formula & space group & theory & remark & result \\
\hline
amorphous Zn64Ga36 oxide & - & r2SCAN+rVV10 & a learned potential made the glass & 300 K min. thermal conductivity (Cahill-Pohl) 0.98 W/mK; Cahill-Pohl lower limit to the thermal conductivity at high T 1.1 W/mK; longitudinal sound velocity 5.21 km s⁻¹; transverse sound velocity 2.61 km s⁻¹ \\
Ni2Cu8Zn & C2/m & r²SCAN & - & electronic DOS at the Fermi energy 0.39 per eV per atom \\
Al11O15N & P1 & r²SCAN & - & phonon cutoff frequency 980 cm^-1; ωLO,max at Γ 980 cm^-1; average phonon frequency 499 cm^-1; first-moment Debye temperature 958 K; largest gap in the phonon spectrum 0 cm^-1; zero-point energy 92.9 meV per atom \\
NaSr2CrF8 & P2_1/c & r2SCAN+U & - & electron band mass 37.00 m_0 \\
Na2AgTlCl6 & R3 & HISS & - & electron band mass 0.56 m_0 \\
Ag2AuF8 & C2/m & r²SCAN & - & T_lum (film thickness 10 nm) 59 %; hyperbolic spectral bandwidth Δ(ħω) 0.65 eV; absorptive part ε2 of the interband dielectric function averaged from 800 to 2500 nm 7.1 \\
TaIrSi & P21/m & r²SCAN & - & unscreened Drude plasma frequency ħω_p 1.99 eV; smallest eigenvalue of the unscreened plasma frequency tensor 1.44 eV; lowest plasmon excitation energy 23.38 eV; percentage of solar radiation absorbed by an opaque slab 48 %; T_lum (film thickness 10 nm) 17 %; hyperbolic spectral bandwidth Δ(ħω) 0.00 eV \\
Fe3O2F4 & Cmmm & r2SCAN+U & - & θCW -626 K \\